r2SCAN meta-GGA predicts that C5H4MgN2O5 (space group P21) has a refractive index for light polarized along the b axis of 1.500, a RI for light linearly polarised in the direction θ = 17° (from z), φ = 0° (from x) of 1.663 and a RI for light linearly polarised in the direction θ = 73° (from z), φ = 180° (from x) of 1.760.
r2SCAN meta-GGA gives ordered Mg0.5Zn0.5Se0.5S0.5 (space group R3m) a n (E ⊥ c) of 2.245 and a refractive index for polarisation parallel to the c-axis of 2.175.
r2SCAN meta-GGA predicts that Rb2Li5B7O14 (space group Ama2) has a refractive index for light polarized along the a axis of 1.550, a refractive index for light polarized along the b axis of 1.567 and a refractive index for polarisation parallel to the c-axis of 1.573.